Simulation summary

DFT (LDA) run on RbTlS [C2/m], (110) surface, 4.2 Å film (remark: doubtful: it includes the strain energy of another functional's geometry) finished: surface energy = 0.31 J/m²
DFT-r2SCAN run on half-Heusler LiBeN (331) finished: surface energy = 1.01 J/m²
DFT-r2SCAN run on cubic Na3(CN2)(N3) [#221], (211)-oriented surface (remark: perhaps lowered by a distortion) finished: surface energy = 1.42 J/m²
r²SCAN+U run on MgMn(CO3)2 [R-3], (10-11) surface, ending in half a plane of MgO2 over CO finished: surface energy = 0.91 J/m²
DFT-r2SCAN run on orthorhombic Ta4Mo3Os (001) [#47] finished: surface energy = 3.00 J/m²
r²SCAN+SOC run on WC-type HfS (11-20) [#187], 10.1 Å film (remark: doubtful: it includes the strain energy of another functional's geometry) finished: surface energy = 2.03 J/m²
DFT-r2SCAN run on orthorhombic LiTbO2 (102) [#62] finished: surface energy = 1.24 J/m²
r²SCAN+rVV10 run on C40 TaSi2 (21-31) [#180] finished: surface energy = 2.55 J/m²
DFT-r2SCAN run on LuNbO4 [P2/c], (11-1) surface, ending in O over 2 O finished: surface energy = 0.97 J/m²
DFT-HSE06 run on tetragonal GaAl4As4Sb (100) [#119], 4.1 Å film finished: surface energy = 0.58 J/m²
DFT-r2SCAN run on orthorhombic TaW3 (001) [#71] finished: surface energy = 3.37 J/m²
DFT-r2SCAN run on orthorhombic CaOs2Al10 (021) [#63] finished: surface energy = 1.52 J/m²
HISS run on monoclinic FeAsSe (010) [#14], 14.5 Å film (remark: doubtful: it includes the strain energy of another functional's geometry) finished: surface energy = 1.11 J/m²
r²SCAN+U run on pyrochlore Cd2Ta2O7 (111) finished: surface energy = 1.43 J/m²
DFT-r2SCAN run on cubic Mo2Fe3Si (111) [#212] finished: surface energy = 2.76 J/m²
r²SCAN+U+rVV10 run on triclinic Na5Fe6O12 (114) [#2] finished: surface energy = 0.73 J/m²
r²SCAN+SOC run on tetragonal Sc5Ru4Rh (110) [#123], 9.0 Å film (remark: doubtful: it includes the strain energy of another functional's geometry) finished: surface energy = 2.02 J/m²
DFT-r2SCAN run on trigonal BaCu2SnSe4 (0001) [#152] finished: surface energy = 0.45 J/m²
DFT-r2SCAN run on hexagonal ErPd3Zn2 (10-11) [#194] finished: surface energy = 1.45 J/m²
DFT-HSE06 run on monoclinic W5Mo7 (100) [#12], 20.0 Å film (remark: doubtful: it includes the strain energy of another functional's geometry) finished: surface energy = 3.50 J/m²
DFT-r2SCAN run on tetragonal Ti3P (101) [#86] finished: surface energy = 2.11 J/m²
DFT-r2SCAN run on orthorhombic BaPdIn2 (112) [#63] finished: surface energy = 0.67 J/m²
r²SCAN+rVV10 run on cubic In3AlAs4 (110) [#215] finished: surface energy = 0.75 J/m²
DFT-r2SCAN run on tetragonal NaZn2InTe4 (110) [#82] finished: surface energy = 0.33 J/m²
r²SCAN+rVV10 run on monoclinic BaSr5Te6 (131) [#12], top layer BaSr5Te6, then BaSr5Te6 finished: surface energy = 0.42 J/m²
DFT-r2SCAN run on cubic Mo3Sb7 (100) [#229] finished: surface energy = 0.89 J/m²
DFT (LDA) run on orthorhombic Sc2SiSe (001) [#63], 7.4 Å film (remark: doubtful: it includes the strain energy of another functional's geometry) finished: surface energy = 1.49 J/m²
PET-OMAD-S (machine-learned potential) run on hexagonal NaGeP (11-20) [#186], 5.4 Å film finished: surface energy = 0.58 J/m²
DFT-r2SCAN run on Ba6Fe8S15 [I4/m], (101) surface, ending in half a plane of S over Fe finished: surface energy = 0.57 J/m²
DFT-r2SCAN run on monoclinic Sm2MoMn3Ge4 (001) [#6] finished: surface energy = 1.17 J/m²
DFT-r2SCAN run on monoclinic RbZn4(BO3)3 (101) [#13], top layer 2 O, then Zn and B finished: surface energy = 0.84 J/m²
DFT-r2SCAN run on scheelite-type KTcO4 (101), top layer O, then O, Tc and O finished: surface energy = 0.28 J/m²